First-principles data

According to r2SCAN+rVV10, I$_5$LiSnTl$_2$ (#36) has a mean Bader charge (Li) of 0.89 e, a mean Bader charge (Tl) of 0.62 e, a mean Bader charge (Sn) of 0.98 e and a mean Bader charge (I) of -0.62 e.

According to r2SCAN+rVV10, AgSbSr (#194) has a mean Bader charge (Sr) of 1.44 e, a mean Bader charge (Ag) of -0.38 e and a mean Bader charge (Sb) of -1.05 e.

According to r²SCAN, Y3FeAl3Ge2 (P-62m) has a mean Bader charge (Y) of 1.58 e, a mean Bader charge (Fe) of -2.09 e, a mean Bader charge (Al) of 0.58 e and a mean Bader charge (Ge) of -2.20 e.

At the r²SCAN level, half-Heusler LuNiSb (F-43m) shows a mean Bader charge (Lu) of 1.59 e, a mean Bader charge (Ni) of -0.80 e and a mean Bader charge (Sb) of -0.79 e.

At the r²SCAN level, Ga$_7$PdY$_2$ (#99) shows a mean Bader charge (Y) of 1.69 e, a mean Bader charge (Pd) of -1.23 e and a mean Bader charge (Ga) of -0.31 e.

According to r²SCAN, F$_4$In$_2$Tl (#1) has a mean Bader charge (Tl) of 0.81 e, a mean Bader charge (In) of 1.20 e and a mean Bader charge (F) of -0.80 e.

According to r²SCAN, HfNbSi (Pnma) has a mean Bader charge (Hf) of 1.37 e, a mean Bader charge (Nb) of 0.34 e and a mean Bader charge (Si) of -1.70 e.

According to r²SCAN, AsCu$_2$MgSe$_4$ (#121) has a mean Bader charge (Cu) of 0.45 e, a mean Bader charge (Mg) of 1.64 e, a mean Bader charge (As) of 0.58 e and a mean Bader charge (Se) of -0.78 e.

At the r²SCAN level, CaGa$_3$Sc (#63) shows a mean Bader charge (Ca) of 1.37 e, a mean Bader charge (Sc) of 1.50 e and a mean Bader charge (Ga) of -0.95 e.

According to r²SCAN, FePt$_5$Rh$_4$ (#47) has a mean Bader charge (Fe) of 0.86 e, a mean Bader charge (Rh) of 0.17 e and a mean Bader charge (Pt) of -0.31 e.

According to r²SCAN, La$_2$N$_5$PTh (#140) has a mean Bader charge (La) of 1.89 e, a mean Bader charge (Th) of 2.50 e, a mean Bader charge (P) of 3.50 e and a mean Bader charge (N) of -1.95 e.

According to r2SCAN+rVV10, C12H13NO3RuSi (P-1) has a mean Bader charge (N) of -1.30 e, a mean Bader charge (H) of 0.05 e, a mean Bader charge (Ru) of 0.90 e, a mean Bader charge (Si) of 2.93 e, a mean Bader charge (C) of 0.04 e and a mean Bader charge (O) of -1.22 e.